Simulation summary

compound & symmetry & case & method & net magnetic moment μ [μB/atom] \\
\hline
Y2SiO4Te & Pbcm & - & DFT (r2SCAN) & 0.00 \\
TiMoS2Te2 & P-6m2 & (0001) in-plane biaxial strain of +0.75% & rev-vdW-DF2 & 0.04 \\
VWS3Se & R3m & - & vdW-DF2 & 0.15 \\
Cs2RuO3 & P-62c & - & r²SCAN+rVV10 & 0.00 \\